Computed values

PBE+D3(BJ) run on tetradymite-type Sb₂SeTe₂, sheet, 2 layers finished: cleavage energy E_cl = 0.45 J m-2
DFT (LDA) run on SnPtS4 [C2/m], sheet, 1 layer finished: cleavage energy E_cl = 0.31 J m-2
PBE+D3 run on α-SnO [P4/nmm], sheet, 3 layers finished: cleavage energy E_cl = 0.40 J m-2
MACE-MPA-0+D3(BJ) (machine-learned potential) run on BeCl₂ [P-3m1], sheet, 2 layers finished: cleavage energy E_cl = 0.24 J m-2
PBE+D3(BJ) run on h-GaTe, sheet, 4 layers finished: cleavage energy E_cl = 0.31 J m-2
PBE+D3(BJ) run on BiAsSeTe2 [R3m], sheet, 1 layer finished: cleavage energy E_cl = 0.47 J m-2
PBE+D3(BJ) run on 1T-TaSe2 [P-3m1], sheet, 1 layer finished: cleavage energy E_cl = 0.61 J m-2
DFT (LDA) run on TiS₂ [P-3m1], sheet, 1 layer finished: cleavage energy E_cl = 0.40 J m-2
MACE-MPA-0+D3(BJ) (machine-learned potential) run on CdCl₂ [R-3m], sheet, 4 layers finished: cleavage energy E_cl = 0.21 J m-2
SevenNet-l3i5+D3(BJ) (machine-learned potential) run on InSe [R3m], sheet, 2 layers finished: cleavage energy E_cl = 0.28 J m-2
SevenNet-0+D3(BJ) (machine-learned potential) run on W2Se3S [Cm], sheet, 1 layer finished: cleavage energy E_cl = 0.53 J m-2
PBE+D3(BJ) run on 1T-PtSe2 [P-3m1], sheet, 3 layers finished: cleavage energy E_cl = 0.72 J m-2
PET-OMat-S+D3(BJ) (machine-learned potential) run on SnSSe [C2/m], sheet, 1 layer finished: cleavage energy E_cl = 0.33 J m-2
rVV10 run on rhombohedral graphite (C), sheet, 1 layer finished: cleavage energy E_cl = 0.42 J m-2
rev-vdW-DF2 run on HfSnS2Se2 [Pm], sheet, 2 layers finished: cleavage energy E_cl = 0.34 J m-2
PBE+D3(BJ) run on MoSeTe [P-3m1], sheet, 2 layers finished: cleavage energy E_cl = 0.56 J m-2